MgAuAl (P-62m) / r2SCAN / main component Vzz of the EFG tensor at Mg 0.38 ×10²¹ V/m² / magnitude of CQ(Mg) 1.83 MHz / position of the highest-frequency peak in the magnesium NQR spectrum 0.542 MHz / main component Vzz of the EFG tensor at Al -0.57 ×10²¹ V/m² / electric field gradient asymmetry η at the aluminum nucleus 0.94
Ba₂Ag₃AuGa₄ (P4̄m2) / r2SCAN / main component Vzz of the EFG tensor at Ba 0.59 ×10²¹ V/m² / magnitude of CQ(Ba) 3.39 MHz / position of the highest-frequency peak in the barium NQR spectrum 1.69 MHz
WIr₂Al₈ (Immm) / r2SCAN / main component Vzz of the EFG tensor at W -12.0 ×10²¹ V/m²
Rh₃PdSb₂ (Pmc2₁) / r2SCAN / main component Vzz of the EFG tensor at Pd -2.38 ×10²¹ V/m² / electric field gradient asymmetry η at the palladium nucleus 0.58 / magnitude of CQ(Pd) 38.0 MHz / position of the highest-frequency peak in the palladium NQR spectrum 10.8 MHz
Ac₂HgF₈ (C2/m) / r2SCAN / main component Vzz of the EFG tensor at Ac 10.8 ×10²¹ V/m²
Sr₂La₂CuTi₃O₁₂ (P4/mmm) / r2SCAN+U / main component Vzz of the EFG tensor at Sr 2.10 ×10²¹ V/m² / electric field gradient asymmetry η at the strontium nucleus 0.00 / magnitude of CQ(Sr) 15.5 MHz / position of the highest-frequency peak in the strontium NQR spectrum 2.58 MHz / main component Vzz of the EFG tensor at La 1.95 ×10²¹ V/m² / electric field gradient asymmetry η at the lanthanum nucleus 0.00
TlHg₂AlCl₄ (P1) / r2SCAN+rVV10 / main component Vzz of the EFG tensor at Tl -16.0 ×10²¹ V/m² / electric field gradient asymmetry η at the thallium nucleus 0.56 / main component Vzz of the EFG tensor at Al 0.56 ×10²¹ V/m² / electric field gradient asymmetry η at the aluminum nucleus 0.50 / magnitude of CQ(Al) 1.99 MHz / position of the highest-frequency peak in the aluminum NQR spectrum 0.571 MHz
Sc₂CoPdC (P4/mmm) / r2SCAN / main component Vzz of the EFG tensor at Sc -7.12 ×10²¹ V/m² / electric field gradient asymmetry η at the scandium nucleus 0.21 / magnitude of CQ(Sc) 37.9 MHz / position of the highest-frequency peak in the scandium NQR spectrum 8.08 MHz / main component Vzz of the EFG tensor at Co -8.80 ×10²¹ V/m² / electric field gradient asymmetry η at the cobalt nucleus 0.00
SrY2Se3 (Immm) / r2SCAN+rVV10 / main component Vzz of the EFG tensor at Sr -2.69 ×10²¹ V/m² / electric field gradient asymmetry η at the strontium nucleus 0.34 / magnitude of CQ(Sr) 19.8 MHz / position of the highest-frequency peak in the strontium NQR spectrum 3.27 MHz / main component Vzz of the EFG tensor at Y 2.50 ×10²¹ V/m² / electric field gradient asymmetry η at the yttrium nucleus 0.06
BaRuIrSi2 (I-4m2) / r2SCAN / main component Vzz of the EFG tensor at Ba -15.6 ×10²¹ V/m² / electric field gradient asymmetry η at the barium nucleus 0.00 / magnitude of CQ(Ba) 88.8 MHz / position of the highest-frequency peak in the barium NQR spectrum 44.4 MHz / electric field gradient asymmetry η at the ruthenium nucleus 0.00
C₁₆H₂₆Cl₂N₄O₄Pt (P1̄) / r2SCAN+rVV10 / main component Vzz of the EFG tensor at Cl 29.1 ×10²¹ V/m² / electric field gradient asymmetry η at the chlorine nucleus 0.01 / magnitude of CQ(Cl) 57.5 MHz / position of the highest-frequency peak in the chlorine NQR spectrum 28.7 MHz
Cs₂Zn₃Te₄ (Ibam) / r2SCAN+rVV10 / main component Vzz of the EFG tensor at Cs -2.22 ×10²¹ V/m² / electric field gradient asymmetry η at the cesium nucleus 0.68 / magnitude of CQ(Cs) 0.184 MHz / position of the highest-frequency peak in the cesium NQR spectrum 0.038 MHz / main component Vzz of the EFG tensor at Te 11.8 ×10²¹ V/m² / electric field gradient asymmetry η at the tellurium nucleus 0.97
Cs2Na2TiTe4 (C222) / r2SCAN+rVV10 / main component Vzz of the EFG tensor at Cs 5.10 ×10²¹ V/m² / electric field gradient asymmetry η at the cesium nucleus 0.70 / magnitude of CQ(Cs) 0.423 MHz / position of the highest-frequency peak in the cesium NQR spectrum 0.086 MHz / main component Vzz of the EFG tensor at Ti -1.00 ×10²¹ V/m² / electric field gradient asymmetry η at the titanium nucleus 0.05
K₂InVI₆ (R3) / r2SCAN+U+rVV10 / main component Vzz of the EFG tensor at In 1.01 ×10²¹ V/m² / electric field gradient asymmetry η at the indium nucleus 0.54 / magnitude of CQ(In) 18.9 MHz / position of the highest-frequency peak in the indium NQR spectrum 3.07 MHz / main component Vzz of the EFG tensor at V -0.069 ×10²¹ V/m² / electric field gradient asymmetry η at the vanadium nucleus 0.98
CaEuP2O7 (P-1) / r2SCAN / main component Vzz of the EFG tensor at Ca -1.77 ×10²¹ V/m² / electric field gradient asymmetry η at the calcium nucleus 0.66 / magnitude of CQ(Ca) 1.75 MHz / position of the highest-frequency peak in the calcium NQR spectrum 0.358 MHz / main component Vzz of the EFG tensor at Eu -10.3 ×10²¹ V/m² / electric field gradient asymmetry η at the europium nucleus 0.83
Cs3K2NaI6 (C2/m) / r2SCAN+rVV10 / main component Vzz of the EFG tensor at K 0.60 ×10²¹ V/m² / electric field gradient asymmetry η at the potassium nucleus 0.12 / magnitude of CQ(K) 0.869 MHz / position of the highest-frequency peak in the potassium NQR spectrum 0.435 MHz / main component Vzz of the EFG tensor at Na 0.104 ×10²¹ V/m² / electric field gradient asymmetry η at the sodium nucleus 0.63